r²SCAN+rVV10 predicts that amorphous SbTeSe (atomic ratio Sb:Te:Se = 59:23:18) (remark: a learned potential made the glass; this method failed its lab check; its conductivities tend to be low) has a κ_AF(300 K) of 0.164 W m⁻¹ K⁻¹ and a D_th at 300 K of 0.132 mm²/s.

r2SCAN gives orthorhombic HfTiO₄ (space group P2₁2₁2) (at T = 300 K) a frequency ω at which the normalized cumulative κ_L reaches 50% of 63 1/cm and a frequency ω at which the normalized cumulative κ_L reaches 90% of 208 1/cm.

r2SCAN predicts that orthorhombic Sm₃Zn₁₁ (space group Immm) has an elastic modulus c44 of 53.5 GPa, an elastic modulus c55 of 34.3 GPa and an elastic modulus c66 of 49.6 GPa.

r2SCAN gives tetragonal CaAgAsO₄ (space group I4̄) a unit-cell edge length a of 5.648 angstrom and a c-axis lattice parameter of 7.820 angstrom.

r²SCAN with HSE06 band edges gives a Li-for-Ca substitution (LiCa) in tuite (Ca₃(PO₄)₂) (crystallographic site 6c, frac. coords. [0, 0, 0.2]) (remark: further charges may be stable) a number of unpaired electrons in the 0 charge state of 1 and a number of unpaired electrons in the -1 charge state of 0.00.

DD-RSH-CAM predicts that a Ni-for-Ge substitution (NiGe) in monoclinic Ag₂HgGeTe₂S₂ (space group C2) has an acceptor level (0/-) above E_v of 0.20 eV, an acceptor level (0/-) below E_c of 0.80 eV, a double acceptor level (-/2-) above E_v of 0.34 eV and a double acceptor level (-/2-) below E_c of 0.67 eV.

PBEsol predicts that orthorhombic Cs₂Y₂MgCdSe₆ (space group Amm2) (lattice parameters set to Cs₂Y₂MgZnSe₆ values) has a lowest zone-center optical phonon frequency (negative if imaginary) of 35.24 1/cm, a mean clamped-ion dielectric constant of 5.552 and a static refractive index n(0) averaged over directions of 2.356.

r2SCAN gives orthorhombic V₅CP₂ (space group Pbam) a lightness (L*) of 81, a colour parameter a* of 0.00, a CIELAB yellow-blue coordinate b* of 2 and a chroma C* of 2.

r2SCAN gives Zr2Fe3Ru (space group P63/mmc) a magnetic moment per atom of 1.03 μ_B/atom.

r2SCAN predicts that tetragonal TaV₂Pt (space group P4₂/mmc) has a hyperbolic bandwidth of 0.00 eV and a mean imaginary dielectric constant ε₂ due to interband transitions at wavelengths of 800 to 2500 nm of 61.

r2SCAN predicts that cubic Ni₆PtSb (space group Fm3̄m) has a mean atoms-in-molecules (AIM) basin volume for Ni of 10.9 Å3, a mean atoms-in-molecules (AIM) basin volume for Pt of 17.0 Å3 and a mean atoms-in-molecules (AIM) basin volume for Sb of 16.0 Å3.

r²SCAN+U predicts that monoclinic Li₅Fe₅Cr₂O₁₂ (space group C2) has a volume of 9.0 A^3/atom.

r2SCAN gives rhombohedral Y₂Al₃Ge (space group R3̄m) a bulk modulus B_0 of 86 GPa.

r²SCAN+U gives cubic BaSrBiFeO₆ (space group F4̄3m) a band-gap shift per unit pressure of 25.8 meV/GPa, a theoretical hydrostatic deformation potential of the gap (dE_g/dlnV) of -3.74 eV, a theoretical a_V (lowest direct gap) of -3.74 eV, a logarithmic volume derivative of the magnetic moment of 0.02 and a B of 145 GPa.

r2SCAN gives CsMgBiBr6 (space group P312) a volume of 40.7 A^3/atom.

r2SCAN gives orthorhombic Y₄Ni₃Pt (space group Pmm2) an elastic modulus c11 of 107 GPa, an elastic modulus c12 of 84.2 GPa, an elastic modulus c13 of 58.0 GPa, an elastic modulus c22 of 111 GPa, an elastic modulus c23 of 87.9 GPa and an elastic modulus c33 of 109 GPa.

r2SCAN predicts that tetragonal Sc₄In (space group I4/m) has a d_NN(Sc–Sc) of 3.14 angstrom and a first-neighbor distance r(Sc–In) of 3.20 angstrom.

r²SCAN with HSE06 band edges predicts that a missing In atom (VIn) in monoclinic Cu₂In₂Se₃S (space group C2) (growth conditions giving the lowest defect formation energy) (remark: further charges may be stable) has a defect formation energy of the +1 charge state for E_F at the valence band edge of 2.38 eV, a defect formation energy of the 0 charge state for E_F at the valence band edge of 2.22 eV, a defect formation energy of the -1 charge state for E_F at the valence band edge of 2.37 eV, a defect formation energy of the -2 charge state for E_F at the valence band edge of 3.10 eV and a defect formation energy of the -3 charge state for E_F at the valence band edge of 3.75 eV.

GLLB-SC predicts that schiavinatoite (NbBO₄) has a theoretical E_g (GLLB-SC) of 5.01 eV.

r2SCAN gives monoclinic MgAl₆O₁₀ (space group Cm) a first-neighbor distance r(Al–O) of 1.73 angstrom and a first-neighbor distance r(Mg–O) of 1.87 angstrom.

r²SCAN with HSE06 band edges predicts that Ga on the Ag site (GaAg) in tetragonal AgGaSiS₄ (space group I4̄) (growth conditions giving the lowest defect formation energy) has a defect formation energy of the +2 charge state for E_F at the valence band edge of -1.67 eV, a defect formation energy of the +1 charge state for E_F at the valence band edge of -0.09 eV, a defect formation energy of the 0 charge state for E_F at the valence band edge of 1.69 eV, a defect formation energy of the -1 charge state for E_F at the valence band edge of 5.39 eV, a defect formation energy of the -2 charge state for E_F at the valence band edge of 7.97 eV and a defect formation energy of the -3 charge state for E_F at the valence band edge of 11.85 eV.

HISS predicts that hexagonal ZrS₂ (space group P6₃mc) has a theoretical bandgap energy of 2.28 eV. In the lab, ZrS2 (phase not stated) shows a band gap of 1.68 eV (indirect).

r2SCAN gives monoclinic Ni₃B (space group P2₁/m) a DOS(E_F) of 0.55 per eV per atom.

r2SCAN gives V11CrB8 (space group P2/m) an elastic modulus c11 of 599 GPa, an elastic modulus c12 of 138 GPa, an elastic modulus c13 of 109 GPa, an elastic modulus c22 of 510 GPa, an elastic modulus c23 of 139 GPa and an elastic modulus c33 of 599 GPa.